r2SCAN run on thiospinel NiRh2S4 finished: rms group velocity of electrons at the Fermi energy = 2.41 10⁵ m/s, plasma frequency along the a axis = 2.12 eV, b-axis plasma energy ħω_p = 2.12 eV, plasma frequency along the c axis = 2.12 eV
r2SCAN run on NaBa2SrTi2Ta2O12 in P-4m2 finished: rms group velocity of electrons at the Fermi energy = 3.95 10⁵ m/s, plasma frequency along the a axis = 2.54 eV, b-axis plasma energy ħω_p = 2.54 eV, plasma frequency along the c axis = 2.52 eV
r2SCAN run on Sr5Bi3O12 in P-1 finished: rms group velocity of electrons at the Fermi energy = 2.43 10⁵ m/s, plasma frequency along the a axis = 0.99 eV, b-axis plasma energy ħω_p = 1.79 eV, plasma frequency along the c axis = 0.32 eV
r2SCAN run on Re4Al7Ge in P3_212 finished: rms group velocity of electrons at the Fermi energy = 1.78 10⁵ m/s, plasma frequency along the a axis = 1.54 eV, b-axis plasma energy ħω_p = 1.54 eV, plasma frequency along the c axis = 2.78 eV
r2SCAN run on Fe3Ni13 in Im-3m finished: rms group velocity of electrons at the Fermi energy = 4.72 10⁵ m/s, plasma frequency along the a axis = 6.16 eV, b-axis plasma energy ħω_p = 6.16 eV, plasma frequency along the c axis = 6.16 eV
r2SCAN run on ordered Sr0.5Ca0.5Ga2 in P6/mmm finished: rms group velocity of electrons at the Fermi energy = 5.87 10⁵ m/s, plasma frequency along the a axis = 4.40 eV, b-axis plasma energy ħω_p = 4.40 eV, plasma frequency along the c axis = 2.91 eV